DFT results

SrMg₃₀TiO₃₂ (space group P4/mmm, No. 123) by r²SCAN+U -> ΔEf -2.98 eV per atom
CaU₂O₇ (space group R3̄m, No. 166) by r2SCAN -> U–O nearest-neighbor distance 1.98 angstrom, Ca–O nearest-neighbor distance 2.42 angstrom